Computed values

## LaGa2(10-12)/CoCr2O4(100) stack
r2SCAN+rVV10 with HSE06 band edges results
remark: this method failed a lab check: a barrier's change between two metals on one substrate
n-type barrier height: 1.60 eV
p-type barrier height: 2.26 eV

## pyrite-type MgTe2 (Pa-3, no. 205)
r2SCAN+rVV10 results
energy above hull (E_hull): 0.0 meV/atom
cohesion energy: 2.99 eV atom⁻¹
mass per unit volume: 5.31 g/cm3
formation energy with SOC: -0.709 eV atom⁻¹

## magnesium manganese iron oxide MgMnFeO4 (P4122, no. 91)
r2SCAN+U results
spontaneous magnetization: 0.15 T

## RbHgF4 (C2/c)
r2SCAN results
magnetic moment per atom: 0.00 Bohr magnetons per atom

## barium cerium vanadium oxide Ba3CeV2O9 (C2, no. 5)
HSE06 results
calculated band gap E_g: 2.74 eV

## MgHf6N3S6 (P-31m, no. 162)
r2SCAN results
magnetic moment per atom: 0.00 Bohr magnetons per atom

## Ti2Mo8AlNi intermetallic (P-1, no. 2)
PBEsol results
Θ_D (elastic): 400.9 K

## Pt8Pd2ZnHg (I4/mmm), on the lattice of Pt8Ni2ZnHg
r2SCAN results
lowest zone-centre optic mode frequency (negative when imaginary): 52.39 1/cm